LuZn11 in Pm-3m / r²SCAN, at 300 K with vibrations / r2SCAN volume at 300 K including vibrational effects: 15.51 Å^3/atom